DFT results

Task: estimate the r²SCAN result for IrAu2Zn8 (Immm).
Answer: energy width ΔE of the hyperbolic window 0.00 eV and ⟨ε2^inter⟩ (800–2500 nm) 44

Task: estimate the r²SCAN+rVV10 result for CsPu2Br5 (Immm).
Answer: Pu-site μ_spin magnitude (incl. SOC) 5.31 μB and total spin magnetic moment with spin-orbit coupling 11.74 μB per formula unit

Task: estimate the r²SCAN result for the (10-11) surface plane of Ba4Al5 (P6_3/mmc) (top layer Ba, then Ba).
Answer: WF 2.19 eV

Task: estimate the r²SCAN result for NaMoO3(IO3) (P2_1).
Answer: Vzz(Na) 0.85 ×10²¹ V/m², Na-site field-gradient asymmetry parameter 0.76, absolute value of eQV_zz/h at the sodium nucleus 2.15 MHz, max. NQR freq. (Na) 1.17 MHz, Vzz(Mo) -6.55 ×10²¹ V/m² and Mo-site field-gradient asymmetry parameter 0.80

Q: What does HSE06 give for an interstitial Ag atom (Ag_i) in a-O0.6Ga0.4 (remark: this method missed its lab check; a learned potential made the glass)?
A: The σ of the vertical level E − EV over sites, q = +2 → +1 is 0.49 eV.

Task: estimate the r²SCAN result for ScCrRh6 (P4/mmm).
Answer: TN 538 K, mean-field critical temperature 659 K, energy span of the magnon dispersion 255 meV and maximum magnon propagation speed 84 km s⁻¹

Task: estimate the HSEsol result for Ti3ZrRu4 (C2/m).
Answer: density of states N(E) averaged over approximately EF ± 0.4 eV 0.184 states/eV per atom

Q: What does r²SCAN+rVV10 give for Mg2Ga2Te5 (P-3m1)?
A: The bulk modulus K is 32 GPa.

Q: What does HSE06 give for NiPSe3 (nickel phosphorus triselenide) (C2/m) (ε_biax = +3.6% in the (001) plane, all other strains zero) (remark: not the ground state)?
A: The largest on-site spin moment is 1.529 μB.

Task: estimate the r²SCAN result for CdZnO2 (P3m1).
Answer: electron Fröhlich coupling constant 0.394, Eb (electron polaron) 23 meV, electron polaron mass 0.12 mₑ, valence-band Fröhlich constant 1.40, binding energy of the hole polaron 84 meV and average ħω_LO 59 meV

Task: estimate the r²SCAN result for the (101) surface plane of TiCo5Al4 (P4/mmm) (film thickness 8.4 Å) (remark: doubtful).
Answer: specific surface energy 2.68 J m⁻²

Task: estimate the r²SCAN result for YIr3Al2 (P6/mmm).
Answer: ħω_p 4.82 eV, Fermi velocity vF (rms) 5.38 ×10⁵ m/s, ρ0 × λ 14.1 ×10⁻¹⁶ Ω m², smallest intraband plasma frequency 2.62 eV, largest principal value of ωp 7.47 eV and resistivity × MFP along the best axis 6.85 ×10⁻¹⁶ Ω m²

Task: estimate the r²SCAN+rVV10 result for HgUO2(TeO3)2 (C2/m).
Answer: calculated direct gap Eg^dir 2.33 eV and calculated Eg (with SOC) 2.15 eV

Q: What does r²SCAN+DMFT at 600 K with no U on the anions, paramagnetic, from the conductivity under 0.5 eV give for orthorhombic CaVO3 (Pnma) (double counting: following, bands: r2scan, kelvin: 600, wavelength: 5000)?
A: The DMFT plasma energy from the partial conductivity sum rule with a cutoff of 0.5 eV is 3.30 eV.

Q: What does r²SCAN give for Ca3AgAl3 (C2/m)?
A: The ρλ product along the least favorable axis is 29.8 ×10⁻¹⁶ Ω m².

Task: estimate the MS-PBEl result for HfNbInC (P-3m1).
Answer: E_form -0.63 eV/atom

Task: estimate the HSE06 + SOC result for electrons in the conduction band of C9H7NaO7 (P-1) (remark: The electrons are so heavy that they may hop rather than move in bands, which the calculation assumes).
Answer: thermoelectric power at 600 K and a carrier density of 1e+18 cm⁻³ -751 uV/K, thermoelectric power at 600 K and a carrier density of 1e+19 cm⁻³ -553 uV/K, thermoelectric power at 600 K and a carrier density of 1e+20 cm⁻³ -353 uV/K and thermoelectric power at 600 K and a carrier density of 1e+21 cm⁻³ -146 uV/K

Q: What does r²SCAN + SOC give for electrons in the conduction band of Ge2TeSe (Pm) (remark: The undoped crystal's own electrons and holes change the coefficient by 10 μV/K or more up to 10¹⁸ per cm³ at 300 K, up to 10¹⁹ at 600 K and up to 10²⁰ at 900 K, and the second set's often at heavier doping and lower temperature too. Those values, of which some even have their sign reversed, hang on the gap, and on giving electrons and holes the same relaxation time. r2SCAN usually makes a gap too narrow. HSE06 gives these bands a gap of 0.11 eV)?
A: The thermoelectric power at 300 K and a carrier density of 1e+18 cm⁻³ is -78 uV/K, the thermoelectric power at 300 K and a carrier density of 1e+19 cm⁻³ is -174 uV/K, the thermoelectric power at 300 K and a carrier density of 1e+20 cm⁻³ is -80 uV/K and the thermoelectric power at 300 K and a carrier density of 1e+21 cm⁻³ is -34 uV/K.

Task: estimate the r²SCAN result for Cu2ZrSe2S (C2/m).
Answer: E_form -0.93 eV/atom

Task: estimate the r²SCAN result for ZrNi6Ga6 (Immm).
Answer: Vzz(Zr) -5.50 ×10²¹ V/m², Zr-site field-gradient asymmetry parameter 0.10, absolute value of eQV_zz/h at the zirconium nucleus 23.4 MHz and max. NQR freq. (Zr) 7.01 MHz

Task: estimate the PBEsol result for LiCu3TiS4 (P-43m) (remark: without LO-TO splitting).
Answer: ω_max(Γ) 451 cm⁻¹

Task: estimate the HSE06 result for Rb3Ba2UTe6 (C2/m).
Answer: calculated direct gap Eg^dir 1.42 eV

Task: estimate the PBEsol result for Pb5Si3 (Pm).
Answer: mean atomic volume 32.1 Å³/atom

Q: What does PBEsol give for KNaMg2Si4O10F2 (C2/m) (-1.5% uniaxial strain parallel to [100])?
A: The softest optical mode frequency at q = 0 (negative if unstable) is 65.90 cm⁻¹, the mean electronic dielectric constant ε∞ is 2.490 and the orientationally averaged refractive index in the long-wavelength limit is 1.578.

Q: What does r²SCAN give for Mg2Cd2Zn2TeSe5 (Pm)?
A: The CBM effective mass is 0.14 mₑ.

Q: What does r²SCAN give for Y4MgZn2Ga (R-3m)?
A: The average Bader volume per Y atom is 18.7 Å3, the average Bader volume per Mg atom is 15.6 Å3, the average Bader volume per Zn atom is 33.6 Å3 and the average Bader volume per Ga atom is 32.8 Å3.

Q: What does r²SCAN give for SrMg (C2/m)?
A: The distance between nearest magnesium atoms is 3.09 Å and the NN Sr–Mg separation is 3.70 Å.

Task: estimate the r²SCAN+rVV10 and r²SCAN result for 6H-cesium cadmium trichloride.
Answer: electron Fröhlich coupling constant 3.45, Eb (electron polaron) 78 meV, electron polaron mass 0.93 mₑ and average ħω_LO 21 meV

Q: What does r²SCAN give for ErS2 (P4/nmm)?
A: The CIE L* is 74, the a* value is 5, the CIELAB b* is 45 and the CIELAB chroma is 46.

Q: What does r²SCAN+U give for NiReO4 (I41md)?
A: The mean atomic volume is 10.6 Å³/atom.

Task: estimate the r²SCAN+rVV10 result for AcBi3S6 (P2_1/m).
Answer: distance to the convex hull 0.0 meV atom⁻¹, cohesive energy per atom 3.98 eV/atom, crystal density 6.53 g/cm³ and DFT+SOC formation energy -0.886 eV/atom

Task: estimate the r²SCAN+U+rVV10 result for Cu2MnBr6 (C2/c).
Answer: Curie temp. 71 K, mean-field critical temperature 163 K and Curie–Weiss temperature -113 K